{"formula": "AgSrTeF", "sg": "P4/nmm", "case": "(102) slab", "xc": "RPBE", "remark": "relaxed again to a volume 10% larger than its try's", "DFT (RPBE) adsorption energy for C* [eV]": 5.64}
{"formula": "YPdSn2", "sg": "Cmcm", "case": "(010) surface", "xc": "RPBE", "DFT (RPBE) adsorption energy for C* [eV]": 3.598, "RPBE-calculated adsorption energy E_ads for CH3 [eV]": 1.21, "E_ads(C) − E_ads(CH3) (RPBE) [eV]": 2.39}